Simulation summary

Crystal	Symmetry	Functional	Remark	Result
Zn₂OS	I-42d	BEEF-vdW	-	unit cell volume (Z = 4) 257.5 Å³
AgInC4N4	P-43m	PBEsol	-	unit-cell volume (10 atoms) 254.3 Å³
InAl₂P₃	C2/m	PBEsol	-	cell volume V 536.4 Å³; number of formula units Z 4
Sc₃FeO	Pm-3m	PBEsol	-	cell volume V (Z = 1) 78.34 Å³
wurtzite ZnSe	-	Stillinger-Weber (force field)	-	unit-cell volume 91.09 Å³; number of atoms in the cell 4
CuScTe₂	R-3m	PBE	-	unit cell volume (hexagonal axes, 12 atoms) 292.6 Å³
Ga₂S₂Te	I4₁md	PET-OMat-S+D3(BJ) (machine-learned potential)	-	unit cell volume 500.0 Å³; number of atoms in the cell 20
Zr₂ZnAl₂	C2/m	r²SCAN	-	cell volume V (Z = 4) 370.6 Å³
Rb₂Mg₂AsP	P4mm	r2SCAN+rVV10	-	conventional cell volume 163.1 Å³; number of formula units Z 1; volume per atom 27.19 Å³
HoBe3As3	R-3	r²SCAN	-	unit cell volume (hexagonal axes, Z = 6) 744.2 Å³
La₂MgBi₂	I4/mmm	r²SCAN	-	unit cell volume (20 atoms) 657.6 Å³
Ti₂TaGe₆	C222	r2SCAN-L	-	cell volume 287.5 Å³; number of atoms in the cell 18
InGa₃As₂SbP	Pm	HISS	-	unit-cell volume 196.7 Å³; number of formula units Z 1
CsCuPS4	I4/mcm	r2SCAN+rVV10	-	volume of the conventional unit cell 869.1 Å³; number of formula units Z 4; volume per atom 31.04 Å³
Ca3WO6	P21/c	PBE	-	conventional cell volume (20 atoms) 263.2 Å³
Pt₃TeS₅	Cm	r2SCAN+D3(BJ)	-	cell volume V (18 atoms) 357.0 Å³
ZrNi₂Al₅	I4/mmm	SOGGA	-	cell volume (16 atoms) 228.9 Å³
MoO₂Cl₂	Cc	r²SCAN	-	unit cell volume 439.6 Å³; number of atoms in the cell 20
CaZn(CO₃)₂	R-3	rev-vdW-DF2	-	volume of the conventional unit cell (hexagonal axes, Z = 3) 324.0 Å³
LiCrO₂	C2/m	rigid-ion Morse (force field)	doubtful: it relaxed to a cell whose proportions differ from the given one's by over 8%	unit-cell volume (8 atoms) 70.35 Å³; volume per atom 8.794 Å³
Ge₃Se	Cmcm	HSE06	-	cell volume V 326.4 Å³; number of formula units Z 4
Mn₃Rh₆Pt₃B₅	P-62m	PBE	-	cell volume (17 atoms) 208.8 Å³
In₅N₂PAs₂	R3m	r2SCAN-L	-	volume of the unit cell (hexagonal axes, 30 atoms) 677.1 Å³; volume per atom 22.57 Å³
RhPt₂Zn	P4/mmm	r²SCAN	-	volume of the conventional unit cell 57.64 Å³; number of formula units Z 1
Rb2PdI6	Fm-3m	rev-vdW-DF2	-	cell volume V 1429 Å³; number of atoms in the cell 36; volume per atom 39.69 Å³
Tl2BaPtO4	I-4m2	HSE03	-	conventional cell volume (Z = 2) 285.7 Å³
AuSn₂In	I-4m2	HSE06	-	unit-cell volume 192.3 Å³; number of atoms in the cell 8; volume per atom 24.03 Å³
PbCdSe₂	P3m1	r²SCAN	-	unit-cell volume 134.9 Å³; number of atoms in the cell 4; volume per atom 33.74 Å³
CaMo₂F₁₄	R-3	r2SCAN+U+rVV10	-	cell volume (hexagonal axes) 697.2 Å³; number of formula units Z 3
Eu₂Co₄GeSi₃	P4mm	r²SCAN	-	unit cell volume (10 atoms) 155.6 Å³
VO(AsO4)	C2/m	r2SCAN+rVV10	-	cell volume V (Z = 4) 373.8 Å³
ZnCd₃Se₄O₁₂	P-1	LDA	-	volume of the conventional unit cell (20 atoms) 244.1 Å³